AgCsS [#187] by r2SCAN meta-GGA → lowest zone-center optical phonon frequency (negative if imaginary) 66.40 1/cm